Calculated properties

r2SCAN+rVV10 gives LuBiTe₃ (R-3m) a unit cell volume (hexagonal axes, Z = 6) of 1024 Å³.

GFN1-xTB (tight binding) predicts that InGa5P6 (Pmm2) has a unit cell volume of 274.7 Å³ and a number of atoms in the cell of 12.

r2SCAN+rVV10 predicts that Cu₃AsP (P-3m1) has a unit cell volume (80 atoms) of 1187 Å³.

HSE06 gives ordered Hg₀.₅Cd₁.₅InAsS₂ (P1) a unit cell volume (12 atoms) of 319.9 Å³.

r2SCAN gives Ni₄Sn₃Sb (Pmm2) a unit cell volume of 136.1 Å³ and a number of formula units Z of 1.

PBE gives InGa4AlN6 (Cm) a unit cell volume (24 atoms) of 297.3 Å³.

r2SCAN predicts that Au₂InSn₂Sb (P-4m2) has a unit cell volume (6 atoms) of 151.8 Å³.

r2SCAN predicts that L10 MnPt has a unit cell volume (2 atoms) of 29.42 Å³.